At the r²SCAN level, YPdAuIn in F-43m shows a mean Bader effective charge QB of Y of 1.76 e, a mean Bader effective charge QB of Pd of -0.91 e, a mean Bader effective charge QB of Au of -1.18 e and a mean Bader effective charge QB of In of 0.33 e.

According to r2SCAN+rVV10, C24H22Na2O12P4 in P-1 has a mean Bader effective charge QB of Na of 0.90 e, a mean Bader effective charge QB of H of 0.23 e, a mean Bader effective charge QB of C of -0.14 e, a mean Bader effective charge QB of P of 3.69 e and a mean Bader effective charge QB of O of -1.51 e.

At the r²SCAN level, NaBaAsF6 in P312 shows a mean Bader effective charge QB of Na of 0.90 e, a mean Bader effective charge QB of Ba of 1.76 e, a mean Bader effective charge QB of As of 2.03 e and a mean Bader effective charge QB of F of -0.78 e.

At the r2SCAN+U+rVV10 level, Pb2Cu10O4(SeO3)4Cl7 in Cm shows a mean Bader effective charge QB of Pb of 1.43 e, a mean Bader effective charge QB of Cu of 1.15 e, a mean Bader effective charge QB of Se of 2.10 e, a mean Bader effective charge QB of Cl of -0.67 e and a mean Bader effective charge QB of O of -1.13 e.

According to r²SCAN, Nb3RuB7 in Cmcm has a mean Bader effective charge QB of Nb of 1.43 e, a mean Bader effective charge QB of Ru of -0.07 e and a mean Bader effective charge QB of B of -0.60 e.

At the r2SCAN+U level, K3Mn2Cl2F5 in I4/mmm shows a mean Bader effective charge QB of K of 0.88 e, a mean Bader effective charge QB of Mn of 1.61 e, a mean Bader effective charge QB of Cl of -0.80 e and a mean Bader effective charge QB of F of -0.85 e.

At the r²SCAN level, Rb4MgCdPb2 in C2/m shows a mean Bader effective charge QB of Rb of 0.69 e, a mean Bader effective charge QB of Mg of 1.02 e, a mean Bader effective charge QB of Cd of -0.43 e and a mean Bader effective charge QB of Pb of -1.68 e.

According to r²SCAN, Mg2TeS4 in Fdd2 has a mean Bader effective charge QB of Mg of 1.70 e, a mean Bader effective charge QB of Te of 1.30 e and a mean Bader effective charge QB of S of -1.18 e.

According to r²SCAN, Ti6PdZn in Pm-3 has a mean Bader effective charge QB of Ti of 0.67 e, a mean Bader effective charge QB of Pd of -2.33 e and a mean Bader effective charge QB of Zn of -1.68 e.

At the r²SCAN level, Sc2Mo3Ge4 in Pnma shows a mean Bader effective charge QB of Sc of 1.52 e, a mean Bader effective charge QB of Mo of 0.25 e and a mean Bader effective charge QB of Ge of -0.95 e.

According to r2SCAN+U, KNa2FeO3 in Pnma has a mean Bader effective charge QB of K of 0.81 e, a mean Bader effective charge QB of Na of 0.86 e, a mean Bader effective charge QB of Fe of 1.69 e and a mean Bader effective charge QB of O of -1.40 e.

According to r²SCAN, Li4BiInO6 in C2 has a mean Bader effective charge QB of Li of 0.91 e, a mean Bader effective charge QB of Bi of 2.52 e, a mean Bader effective charge QB of In of 1.90 e and a mean Bader effective charge QB of O of -1.34 e.

At the r²SCAN level, Hf4Ni3Rh in Pmm2 shows a mean Bader effective charge QB of Hf of 1.52 e, a mean Bader effective charge QB of Ni of -1.43 e and a mean Bader effective charge QB of Rh of -1.79 e.

At the r²SCAN level, Sr3NiAu in C2/m shows a mean Bader effective charge QB of Sr of 1.03 e, a mean Bader effective charge QB of Ni of -1.27 e and a mean Bader effective charge QB of Au of -1.81 e.

According to r²SCAN, K2Sn2O3 in I213 has a mean Bader effective charge QB of K of 0.82 e, a mean Bader effective charge QB of Sn of 1.25 e and a mean Bader effective charge QB of O of -1.38 e.

According to r²SCAN, Ba2Ga7Ge in P-4m2 has a mean Bader effective charge QB of Ba of 1.23 e, a mean Bader effective charge QB of Ga of -0.27 e and a mean Bader effective charge QB of Ge of -0.54 e.